Calculated properties

At the r2SCAN with HSE06 band edges level, a N dopant on a S site in orthorhombic ordered Cd0.5Zn0.5S [Pna21, No. 33] (site 4a at 0.07 0.61 0.64) (remark: further charges may be stable) shows an emission bandwidth at 300 K for electron capture by a center of charge 0 of 0.28 eV.
At the r2SCAN with HSE06 band edges level, interstitial H in ZnAu2F8 [P21/c] shows a PL band width W(300 K) for hole capture by the 0 state of 0.59 eV.
At the r2SCAN with HSE06 band edges level, F on O's site in Bi6HfO8(PO4)2 [C2] (site 2b at 0 0.76 0.5) shows a PL band width W(300 K) for hole capture by the 0 state of 0.67 eV.
According to r2SCAN with HSE06 band edges, interstitial Hf in HfO2 [P42/nmc] (remark: further charges may be stable) has a PL band width W(300 K) for hole capture by the +3 state of 0.58 eV.
At the r2SCAN with HSE06 band edges level, an O vacancy in alpha-Zn2V2O7 (site 8f at 0.22 0.42 0.11) (remark: further charges may be stable) shows a PL band width W(300 K) for hole capture by the +1 state of 0.64 eV.
According to r2SCAN with HSE06 band edges, the Zn interstitial in cubic MgO [Fm-3m, No. 225] (remark: further charges may be stable) has a PL band width W(300 K) for hole capture by the +1 state of 0.75 eV.
At the r2SCAN+rVV10 with HSE06 band edges level, Mo vacancy in Mo2SeS3 [P3m1] (site 1b at 1/3 2/3 0.49) shows an emission bandwidth at 300 K for electron capture by a center of charge 0 of 0.16 eV.
At the r2SCAN with HSE06 band edges level, an Al vacancy in triclinic Ba3Al4O9 [P-1, No. 2] (site 2i at 0.41 0.18 0.81) (remark: further charges may be stable) shows an emission bandwidth at 300 K for electron capture by a center of charge -2 of 0.59 eV.
At the r2SCAN+rVV10 with HSE06 band edges level, a Se vacancy in orthorhombic CsErZnSe3 [Cmcm, No. 63] (site 8f at 0 0.38 0.56) (remark: further charges may be stable) shows an emission bandwidth at 300 K for electron capture by a center of charge +1 of 0.48 eV.
At the DFT-HSE06 level, a Ga dopant on a Ge site in alpha-quartz GeO2 shows an emission bandwidth at 300 K for electron capture by a center of charge 0 of 0.75 eV.
According to r2SCAN with HSE06 band edges, a Li dopant on a Hg site in cubic ordered Mg0.75Hg0.25S [P-43m, No. 215] has an emission bandwidth at 300 K for electron capture by a center of charge 0 of 0.51 eV.
At the r2SCAN with HSE06 band edges level, a F dopant on an O site in orthorhombic Al2Mo3O12 (site 8d at 0.24 0.18 0.49) (remark: further charges may be stable) shows a PL band width W(300 K) for hole capture by the 0 state of 0.79 eV.
At the r2SCAN+rVV10 with HSE06 band edges level, N on S's site in Janus SnSeS [P3m1] shows a PL band width W(300 K) for hole capture by the -1 state of 0.38 eV.
At the r2SCAN with HSE06 band edges level, a Ni dopant on a Mg site in monoclinic Bi2MgO4 [C2/m, No. 12] shows an emission bandwidth at 300 K for electron capture by a center of charge +1 of 0.64 eV.
At the r2SCAN with HSE06 band edges level, a Ni dopant on a Ti site in rutile TiO2 (remark: further charges may be stable) shows an emission bandwidth at 300 K for electron capture by a center of charge -1 of 0.66 eV.
According to r2SCAN+rVV10 with HSE06 band edges, a F dopant on a S site in triclinic ordered GeSe0.75S0.25 [P-1, No. 2] has an emission bandwidth at 300 K for electron capture by a center of charge 0 of 0.32 eV.
According to r2SCAN with HSE06 band edges, a C vacancy in tetragonal CaC2 [I4/mmm, No. 139] has a PL band width W(300 K) for hole capture by the 0 state of 0.53 eV.
At the r2SCAN with HSE06 band edges level, a Si-on-Cu antisite defect in wurtzite-stannite Cu2CdSiSe4 (remark: further charges may be stable) shows an emission bandwidth at 300 K for electron capture by a center of charge +3 of 0.38 eV.
At the DFT-HSE06 level, a vanadium dopant on a Ge site in monoclinic Sr2GeO4 [P21/c, No. 14] shows a PL band width W(300 K) for hole capture by the 0 state of 0.80 eV.
According to r2SCAN+rVV10 with HSE06 band edges, a Sb dopant on a Se site in monoclinic Sr2Ge2Se5 [P21/c, No. 14] (site 4e at 0.1 0.09 0.94) has a PL band width W(300 K) for hole capture by the -1 state of 0.29 eV.
At the r2SCAN+rVV10 with HSE06 band edges level, a Be dopant on an Al site in orthorhombic YMgAlSe4 [Imma, No. 74] shows an emission bandwidth at 300 K for electron capture by a center of charge 0 of 0.38 eV.